compound, space group, system, functional, remark, result
ordered Cd0.5Zn0.5Te, #156, free carriers (electrons), HSE06 + spin-orbit coupling, -, "(PF/τ)_max (900 K, abs(S) ≥ 100 μV/K) 6.5 ×10¹⁰ W/(m K² s)"
S5Sr2ZnZr, #36, valence-band holes, r2SCAN + spin-orbit coupling, "The undoped crystal's own electrons and holes change the coefficient by 10 μV/K or more up to 10¹⁸ per cm³ at 900 K, and the second set's often at heavier doping and lower temperature too. Those values hang on the gap, and on giving electrons and holes the same relaxation time. r2SCAN usually makes a gap too narrow. HSE06 gives these bands a gap of 1.73 eV", (S²σ/τ)_max at T = 300 K 7.4 ×10¹⁰ W/(m K² s); (S²σ/τ)_max at T = 600 K 16 ×10¹⁰ W/(m K² s); (S²σ/τ)_max at T = 900 K 24 ×10¹⁰ W/(m K² s)
H2O6Se2Sr, #2, free carriers (electrons), HSE06 + spin-orbit coupling, -, (S²σ/τ)_max at T = 300 K 11 ×10¹⁰ W/(m K² s); (S²σ/τ)_max at T = 600 K 15 ×10¹⁰ W/(m K² s); (S²σ/τ)_max at T = 900 K 17 ×10¹⁰ W/(m K² s)
InPS4, #82, valence-band holes, HSE06 + spin-orbit coupling, -, (S²σ/τ)_max at T = 300 K 7.9 ×10¹⁰ W/(m K² s); (S²σ/τ)_max at T = 600 K 23 ×10¹⁰ W/(m K² s); (S²σ/τ)_max at T = 900 K 37 ×10¹⁰ W/(m K² s)
1T-Se2Sn, #164, valence-band holes, HSE06 + spin-orbit coupling, -, (S²σ/τ)_max at T = 300 K 25 ×10¹⁰ W/(m K² s); (S²σ/τ)_max at T = 600 K 51 ×10¹⁰ W/(m K² s); (S²σ/τ)_max at T = 900 K 84 ×10¹⁰ W/(m K² s)
BiCaO3, #14, free carriers (electrons), HSE06 + spin-orbit coupling, -, "(PF/τ)_max (300 K, abs(S) ≥ 100 μV/K) 3.7 ×10¹⁰ W/(m K² s); (PF/τ)_max (600 K, abs(S) ≥ 100 μV/K) 25 ×10¹⁰ W/(m K² s)"
Au2P2Se6Tl2, #12, free carriers (electrons), HSE06 + spin-orbit coupling, -, (S²σ/τ)_max at T = 300 K 8.8 ×10¹⁰ W/(m K² s); (S²σ/τ)_max at T = 600 K 23 ×10¹⁰ W/(m K² s); (S²σ/τ)_max at T = 900 K 36 ×10¹⁰ W/(m K² s)
O4SiZr, #141, valence-band holes, r2SCAN + spin-orbit coupling, -, (S²σ/τ)_max at T = 300 K 9.8 ×10¹⁰ W/(m K² s); (S²σ/τ)_max at T = 600 K 35 ×10¹⁰ W/(m K² s); (S²σ/τ)_max at T = 900 K 58 ×10¹⁰ W/(m K² s)
AgBaFTe, #129, valence-band holes, HSE06 + spin-orbit coupling, -, (S²σ/τ)_max at T = 300 K 5.4 ×10¹⁰ W/(m K² s); (S²σ/τ)_max at T = 600 K 10 ×10¹⁰ W/(m K² s); (S²σ/τ)_max at T = 900 K 17 ×10¹⁰ W/(m K² s)
INaO3, #62, free carriers (electrons), HSE06 + spin-orbit coupling, -, (S²σ/τ)_max at T = 300 K 10 ×10¹⁰ W/(m K² s); (S²σ/τ)_max at T = 600 K 26 ×10¹⁰ W/(m K² s); (S²σ/τ)_max at T = 900 K 37 ×10¹⁰ W/(m K² s)
CaYAgSe3, P21/m, holes, HSE06 + spin-orbit coupling, -, (S²σ/τ)_max at T = 300 K 7.8 ×10¹⁰ W/(m K² s); (S²σ/τ)_max at T = 600 K 15 ×10¹⁰ W/(m K² s); (S²σ/τ)_max at T = 900 K 20 ×10¹⁰ W/(m K² s)
double perovskite Ba2InNbO6, -, valence-band holes, HSE06 + spin-orbit coupling, -, (S²σ/τ)_max at T = 300 K 37 ×10¹⁰ W/(m K² s); (S²σ/τ)_max at T = 600 K 70 ×10¹⁰ W/(m K² s); (S²σ/τ)_max at T = 900 K 87 ×10¹⁰ W/(m K² s)
Ru2SiZr, #225, valence-band holes, HSE06 + spin-orbit coupling, -, "(PF/τ)_max (300 K, abs(S) ≥ 100 μV/K) 4.0 ×10¹⁰ W/(m K² s)"
AsCdSbSn, #24, valence-band holes, HSE06 + spin-orbit coupling, -, "(PF/τ)_max (600 K, abs(S) ≥ 100 μV/K) 14 ×10¹⁰ W/(m K² s); (PF/τ)_max (900 K, abs(S) ≥ 100 μV/K) 30 ×10¹⁰ W/(m K² s)"
BaTiGe2O7, C2, electrons, HSE06 + spin-orbit coupling, "The electrons are so heavy that they may hop rather than move in bands, which the calculation assumes", (S²σ/τ)_max at T = 300 K 12 ×10¹⁰ W/(m K² s); (S²σ/τ)_max at T = 600 K 9.1 ×10¹⁰ W/(m K² s); (S²σ/τ)_max at T = 900 K 7.0 ×10¹⁰ W/(m K² s)
CaLu2O4, #227, free carriers (electrons), HSE06 + spin-orbit coupling, -, "(PF/τ)_max (900 K, abs(S) ≥ 100 μV/K) 13 ×10¹⁰ W/(m K² s)"